Simulation summary

Co₅Pt [P4/mmm] by r2SCAN meta-GGA -> density 11.6 g/cm³